{"formula": "trigonal InAl2N3", "sg": "P3m1, trigonal", "xc": "DFT-PBEsol", "average volume per atom [Å³ per atom]": 12.0}
{"formula": "cubic palladium silicide", "sg": "Fm-3m, cubic", "xc": "DFT-PBEsol", "remark": "without LO-TO splitting", "top zone-centre optical mode [1/cm]": 325}
{"formula": "Ge4As2Te7", "sg": "R3m", "xc": "r²SCAN+D4", "heat of formation [eV per atom]": 0.00}
{"formula": "tetragonal cesium tetraiodocadmate", "sg": "I-42m, tetragonal", "xc": "r²SCAN+rVV10", "density [g/cm^3]": 4.51, "atomization energy per atom [eV per atom]": 2.56}
{"formula": "LiMnO4", "sg": "Cmcm", "xc": "DFT-HSE06", "calculated band gap [eV]": 2.64}
{"formula": "potarite (PdHg)", "xc": "DFT-r2SCAN", "density [g/cm^3]": 14.57, "energy relative to competing phases [meV per atom]": -24, "atomization energy per atom [eV per atom]": 2.51, "density of states at the Fermi level [per eV per atom]": 0.25, "measured": "density 15.03 g/cm³ (potarite, calculated from X-ray cell)"}
{"formula": "CuGaS2–CuAlS2 alloy (39% CuAlS2) doped with Zn to 10^16 cm⁻³ and grown at 950 °C at anion share 1 and copper share 1", "xc": "r²SCAN", "decimal logarithm of the hole number density per cubic centimetre": 21.07, "log₁₀ of the concentration of compensating charges in cm⁻³": 16.77, "dopant supersaturation [eV]": -1.31}
{"formula": "orthorhombic SiGeO4", "sg": "Cmmm, orthorhombic", "xc": "DFT (LDA)", "conduction-band effective mass [m₀]": 0.35}
{"formula": "hexagonal Ru3Cu", "sg": "P-6m2, hexagonal", "xc": "DFT-PBEsol", "average volume per atom [Å³ per atom]": 13.0}
{"formula": "trigonal Sn2TeCl2", "sg": "P-3m1, trigonal", "xc": "the Wannier-Mott model (on r²SCAN's masses and permittivity)", "Wannier-Mott exciton radius [Å]": 16.4, "exciton binding energy E_b (Wannier–Mott model) [eV]": 0.050}
{"formula": "trigonal W4SSe7", "sg": "P3m1, trigonal", "case": "+2% biaxial strain in the (0001) plane", "xc": "PBE+D3(BJ)", "energy difference ΔE with respect to the unstrained lattice [meV per atom]": 10.56, "mean biaxial stress (tension positive) [GPa]": 4.435}
{"formula": "tetragonal SnPb2S3", "sg": "I4/mmm, tetragonal", "case": "(110) slab, 6.0 Å film", "xc": "HSE06@PBE", "surface electron affinity (EA) [eV]": 2.75}
{"formula": "orthorhombic Hf4CN3", "sg": "Cmmm, orthorhombic", "xc": "DFT-r2SCAN", "minimum plasma energy over polarizations [eV]": 6.53, "flat-surface solar absorptance [%]": 19, "plasmonic quality factor −ε_1/ε_2 at 800 nm": 5.87, "power reflection coefficient at 800 nm [%]": 94, "visible light transmittance of a film 10 nm thick [%]": 70, "ΔR between polarizations at 800 nm [points]": 3}
{"formula": "orthorhombic BaYAgTe3", "sg": "Cmcm, orthorhombic", "xc": "DFT-r2SCAN", "calculated band gap [eV]": 1.09}
{"formula": "tetragonal Rb2Li2TiTe4", "sg": "P4_2/mcm, tetragonal", "case": "gap: HSE06, wavelength: 589, thickness: 500", "xc": "r²SCAN+rVV10 with independent particles and HSE06's gap, at long wavelengths", "index of refraction n(λ → ∞) at the independent-particle level": 2.32, "long-wavelength birefringence in the independent-particle approximation": 0.025}
{"formula": "tetragonal HfTiZn2Al4", "sg": "P4/mmm, tetragonal", "xc": "phonons alone in r²SCAN, at 300 K", "electron MFP at 300 K from r²SCAN [nm]": 22.1}